PBEsol+DMFT run on Zn2Rh3 (R-3m) finished: electronic heat capacity coefficient γ = 15.540 mJ/(mol K²)
PBEsol+DMFT run on LaZrMn4 (F-43m), 1 + 1 superlattice finished: electronic heat capacity coefficient γ = 98.76 mJ/(mol K²)
PBEsol+DMFT run on WNi2 (I4/mmm) finished: electronic heat capacity coefficient γ = 4.134 mJ/(mol K²)
PBEsol+DMFT run on NbCo8 (Immm) finished: electronic heat capacity coefficient γ = 103.41 mJ/(mol K²)
PBEsol+DMFT run on Co3Sn2Sb (P4/mmm) finished: electronic heat capacity coefficient γ = 29.964 mJ/(mol K²)
PBEsol+DMFT run on NbMnFeGa (P-43m) finished: electronic heat capacity coefficient γ = 37.052 mJ/(mol K²)
PBEsol+DMFT run on Pt2TiLaGe2 (P-3m1) finished: electronic heat capacity coefficient γ = 9.054 mJ/(mol K²)
PBEsol+DMFT run on Zr2TiIr2In3 (Amm2), (010) surface, 6.4 Å film finished: electronic heat capacity coefficient γ = 23.176 mJ/(mol K²)
PBEsol+DMFT run on ZnRu2Y2 (Immm) finished: electronic heat capacity coefficient γ = 13.230 mJ/(mol K²)
PBEsol+DMFT run on Rh2MgCa2 (Immm) finished: electronic heat capacity coefficient γ = 4.700 mJ/(mol K²)
PBEsol+DMFT run on Au7Ru (I4/mmm) finished: electronic heat capacity coefficient γ = 21.800 mJ/(mol K²)
PBEsol+DMFT run on Y3Fe2Zn (P4/mmm) finished: electronic heat capacity coefficient γ = 59.040 mJ/(mol K²)
PBEsol+DMFT run on W5Ti3 (Pm) finished: electronic heat capacity coefficient γ = 19.176 mJ/(mol K²)
PBEsol+DMFT run on Pd3Ti3Ge2Si (P-62m) finished: electronic heat capacity coefficient γ = 6.264 mJ/(mol K²)
PBEsol+DMFT run on Al3NiPtCo (P4mm) finished: electronic heat capacity coefficient γ = 6.234 mJ/(mol K²)
PBEsol+DMFT run on Ni2Pd (P-3m1), (0001)-plane biaxial strain: -0.75% finished: electronic heat capacity coefficient γ = 70.71 mJ/(mol K²)
PBEsol+DMFT run on NiSb2 (Pa-3), (001) surface, 9.3 Å film finished: electronic heat capacity coefficient γ = 2.532 mJ/(mol K²)
PBEsol+DMFT run on LuVS4 (C2/c) finished: electronic heat capacity coefficient γ = 0.984 mJ/(mol K²)
PBEsol+DMFT run on Y6CoNiTe2 (Pm) finished: electronic heat capacity coefficient γ = 22.16 mJ/(mol K²)
PBEsol+DMFT run on Ni3PtCo3 (P6_3/m) finished: electronic heat capacity coefficient γ = 127.75 mJ/(mol K²)
PBEsol+DMFT run on VTi2C3 (P4/mmm) finished: electronic heat capacity coefficient γ = 6.138 mJ/(mol K²)
PBEsol+DMFT run on AuNi4 (R-3m), under 2 GPa finished: electronic heat capacity coefficient γ = 127.30 mJ/(mol K²)
PBEsol+DMFT run on MoHfSi (Pnma) finished: electronic heat capacity coefficient γ = 3.579 mJ/(mol K²)
PBEsol+DMFT run on CoTaSe5 (Cmcm), under uniaxial strain of +0.75% in the [100] direction finished: electronic heat capacity coefficient γ = 9.996 mJ/(mol K²)